First-principles data

formula & space group & functional & remark & result \\
\hline
alpha-ZrI$_{2}$ & P2$_{1}$/m, monoclinic & rVV10 & - & cell volume 392.3 Å³; number of atoms in the cell 12 \\
Mn$_{2}$Fe$_{5}$Pt$_{3}$ & P2/m, monoclinic & PBEsol & doubtful & cell volume (Z = 1) 123.9 Å³ \\
Zr$_{6}$C$_{5}$N & P$\bar{3}$m1, trigonal & PBEsol & - & cell volume (12 atoms) 151.3 Å³ \\
CuPt$_{2}$AgAl$_{4}$ & Pmmm, orthorhombic & PBEsol & - & cell volume (Z = 1) 115.0 Å³; volume per atom 14.38 Å³ \\